Simulation summary

When half-Heusler TiPtGe (F-43m) is calculated with mBEEF, the unit cell volume (Z = 4) is 206.7 Å³. When ordered KBr0.625Cl0.375 (R-3m) is calculated with r²SCAN+rVV10, the unit cell volume (hexagonal axes, 48 atoms) is 1593 Å³. We ran PET-OMat-S (machine-learned potential) on intermetallic AgGa4 (Ccce) and found that its unit cell volume is 388.7 Å³, its number of formula units Z is 4 and its volume per atom is 19.43 Å³. When ScCoSi (Pnma) is calculated with DFT (r2SCAN), the unit cell volume is 174.0 Å³ and the number of atoms in the cell is 12. We ran DFT (r2SCAN) on Ta2NbN3 (tantalum niobium nitride) (P-62m) and found that its unit cell volume is 68.48 Å³ and its number of formula units Z is 1. When La4O (lanthanum oxide) (Pm-3m) is calculated with r²SCAN+rVV10, the unit cell volume is 138.0 Å³, the number of formula units Z is 1 and the volume per atom is 27.60 Å³. When K2NiF4-type SRO214 is calculated with HSE06+D3, the unit cell volume is 185.6 Å³ and the number of formula units Z is 2. When antiperovskite Dy3InN is calculated with DFT (r2SCAN), the unit cell volume (Z = 1) is 110.0 Å³ and the volume per atom is 22.00 Å³. When MnCuSi (Cm) is calculated with DFT (r2SCAN), the unit cell volume (12 atoms) is 147.2 Å³. When LiPd2Sb (Fm-3m) is calculated with DFT (PBEsol), the unit cell volume (Z = 4) is 248.0 Å³. We ran rVV10 on germanium monotelluride (F-43m) and found that its unit cell volume is 310.4 Å³ and its number of formula units Z is 4. We ran DFT (PBEsol) on BaScO2F (P4/mmm) and found that its unit cell volume is 71.89 Å³ and its number of formula units Z is 1. We ran DFT (PBEsol) on Sn2GeSi (Pmm2) and found that its unit cell volume is 110.5 Å³, its number of formula units Z is 1 and its volume per atom is 27.63 Å³. We ran DFT (PBE) on In4Ga4N3As5 (P3m1) and found that its unit cell volume (16 atoms) is 346.8 Å³. We ran PET-OMAD-S (machine-learned potential) on CaMg2NBi (P4/mmm) and found that its unit cell volume (Z = 1) is 94.53 Å³ and its volume per atom is 18.91 Å³. We ran r²SCAN+rVV10 on Cs5C8 (R-3m) and found that its unit cell volume (hexagonal axes, 39 atoms) is 1581 Å³. When MgZn3Se4 (Pm) is calculated with PBEsol+D3(BJ), the unit cell volume (8 atoms) is 185.6 Å³. We ran DFT (r2SCAN) on intermetallic Ti3Mn2Rh (P4/mmm) and found that its unit cell volume (Z = 1) is 82.02 Å³. When LaPd3Ge2 (lanthanum palladium germanide) (C2/m) is calculated with DFT (r2SCAN), the unit cell volume is 667.1 Å³, the number of formula units Z is 6 and the volume per atom is 18.53 Å³. When ordered Cd0.5Hg0.25Zn0.25Te (P3m1) is calculated with PET-MAD-S 1.6+D3(BJ) (machine-learned potential), the unit cell volume is 263.3 Å³ and the number of atoms in the cell is 8. When La4YSe5 (I4/mmm) is calculated with DFT (r2SCAN), the unit cell volume is 551.9 Å³ and the number of atoms in the cell is 20. We ran DFT (PBEsol) on intermetallic CaCd4Zn2 (I4/mmm) and found that its unit cell volume is 281.3 Å³ and its number of atoms in the cell is 14. We ran PBEsol+D3(BJ) on wurtzite gallium(III) nitride (P63mc) and found that its unit cell volume (4 atoms) is 45.26 Å³ and its volume per atom is 11.32 Å³. When HfZr2Ag (P4/mmm) is calculated with hybrid DFT (HSE06), the unit cell volume (Z = 1) is 86.34 Å³.